Calculated properties

Within HSE06 hybrid DFT, monoclinic C5H7Cl2NO2 (P2_1/c) is found to have a calculated band gap of 4.1 eV.
Within r2SCAN meta-GGA, CaLa2IrO6 (P21/c) is found to have a bulk over shear modulus of 2.92, a longitudinal sound speed of 5.53 km/s, a transverse sound speed of 2.68 km/s, a mean sound speed of 3.01 km/s, a Debye temperature of 374 K and a minimum lattice thermal conductivity of 1.1 W/(m K).
Within r2SCAN meta-GGA, rhombohedral MgAu4Zn2Sn (R-3m) is found to have a quadrupole coupling size (Zn) of 15.0 MHz, a highest NQR line (Zn) of 4.49 MHz, a field gradient Vzz (Sn) of 8.16 ×10²¹ V/m² and a field gradient's asymmetry (Sn) of 0.00.
A (110)-oriented surface of monoclinic MgZnSi2N4 (Pc) was studied in r2SCAN meta-GGA, where its surface energy equals 2.1 J/m².
Within DFT (PBEsol), tetragonal Hf3MoRu2 (P4/mmm) is found to have a volume of 17 Å³ per atom.
Within r2SCAN+rVV10, BiAlBr6 (P-1) is found to have a calculated band gap of 3.0 eV.
A (100)-oriented surface of tetragonal Hf4TaN4H (I4/m) was studied in DFT (PBEsol), where its surface energy equals 2.3 J/m².
Within r2SCAN meta-GGA, BaMoTeO5F2 (P21/c) is found to have a hole mass (at 12° from c) of 1.4 m_e, a hole mass (along b) of 2.0 m_e and a hole mass (at 12° from the normal to the bc plane) of 6.7 m_e.
tetragonal SrLaMg2 (P4/mmm) was studied in r2SCAN meta-GGA, where its unscreened plasma energy of free electrons equals 2.90 eV, its least unscreened plasma energy over polarisations equals 1.99 eV, its lowest plasmon equals 9.78 eV, its plasmonic quality −ε1/ε2 at 633 nm equals 0.42, its sunlight absorbed by an opaque piece equals 40 % and its daylight through a 10 nm film equals 35 %.
CaAg2Zn10 (Fmmm) was studied in r2SCAN meta-GGA, where its mean Bader basin volume (Ca) equals 14.0 Å³, its mean Bader basin volume (Ag) equals 18.7 Å³ and its mean Bader basin volume (Zn) equals 15.9 Å³.
Within r2SCAN meta-GGA, TiAgAu2 (P4/mmm) is found to have a states at the Fermi level per eV per atom of its element (Ti 3d) of 1.22, a states at the Fermi level per eV per atom of its element (Ag 4d) of 0.039 and a states at the Fermi level per eV per atom of its element (Au 5d) of 0.11.
Within r2SCAN+rVV10, rhombohedral K3Sc3ZrTe8 (R-3m) is found to have an energy above hull of 8 meV/atom, a cohesive energy of 4.15 eV/atom, a density of 4.51 g/cm³ and a formation energy with spin-orbit coupling of -1.383 eV/atom.